Calculated properties

r2SCAN+U shifted to the HSE06 gap gives Co₂As₂O₇ [#1] a n_∞ of 1.86, an electronic dielectric constant of 3.48, an index of refraction at 589 nm of 1.90, a long-wavelength birefringence of 0.021, a Δn(589 nm) of 0.022 and a ν_d of 35.

hybrid DFT (HSE06) predicts that Cuᵢ diffusion in θ-Al₂O₃ (q=+1) has a ΔE_m ([0 1 0] direction) of 0.03 eV.

DFT (r2SCAN) predicts that BiIn₂RuO₈ [#65] has a G-modulus of 68.8 GPa, a Young modulus of 182 GPa, a ν of 0.32, a mass density of 7.33 g/cm³, a bulk modulus of 168 GPa and an elastic anisotropy index Aᵁ of 2.4.

r2SCAN+rVV10 gives CH₄FMgNa₃O₇P₂ [#11] a V_zz(Mg) of -1.26 ×10²¹ V/m², a quadrupole asymmetry parameter for magnesium of 0.83, a magnitude of e²qQ/h at the Mg site of 6.08 MHz, a highest zero-field quadrupole resonance frequency of the Mg nuclei of 1.65 MHz, a V_zz(C) of -0.49 ×10²¹ V/m² and a quadrupole asymmetry parameter for carbon of 0.79.

hybrid DFT (HSE06) predicts that BiScGe₂Te₆ [#146] has a computed VBM–CBM gap of 1.70 eV.

DFT (r2SCAN) gives Bi2Ge3O9 [P63/m] a phonon free energy at 50 K of 67 meV atom⁻¹, a phonon free energy at 100 K of 65 meV atom⁻¹, a phonon free energy at 200 K of 52 meV atom⁻¹, a phonon free energy at 298 K of 32 meV atom⁻¹, a phonon free energy at 600 K of -65 meV atom⁻¹ and a phonon free energy at 1000 K of -248 meV atom⁻¹.

r2SCAN+rVV10 gives PdSiS3 [C2/m] (-2.25% uniaxial strain along [010], other dimensions held) a lowest zone-centre optic mode frequency (negative when imaginary) of 54.21 1/cm.

DFT (r2SCAN) gives Ba₃Ga₂Ge₂ [#12] a Ge 4s electron count per atom (filled states) of 1.6, a mean energy of the filled germanium 4s states measured from the Fermi level of -7.89 eV, a Ge 4p electron count per atom (filled states) of 3.6 and a mean energy of the filled germanium 4p states measured from the Fermi level of -1.73 eV.